Calculations on a freestanding sheet of As4P3I3 in Cm (1 monolayer) with PBE+D3(BJ) yield a cleavage energy of 0.39 J m-2.